Computed values

r2SCAN+rVV10 gives tetragonal ScAsS in P4/nmm a magnetic moment of 0.00 μB/formula unit.
r2SCAN gives tetragonal HfTaN in P4/nmm a total spin moment of 0.00 μB/formula unit.
r2SCAN predicts that orthorhombic NbMnCo in Imma has a total magnetic moment of 0.00 μB/formula unit.
r2SCAN predicts that monoclinic NiWO4 in P2/c has a total spin moment of 0.00 μB/formula unit.
r2SCAN+U predicts that Ni2SiO4 in Pnma has a net moment per formula unit of 0.00 μB.
r2SCAN predicts that tetragonal Hf3Cu2Au in P4mm has a total spin moment of 0.32 μB per formula unit.
r2SCAN gives monoclinic NiSc2Ti3N6 in C2/m (remark: the magnetic order is undecided) a total magnetic moment of 0.86 μB per formula unit.
r2SCAN+rVV10 predicts that tetragonal MgZn4Te5 in I-4 has a net moment of 0.00 μB/formula unit.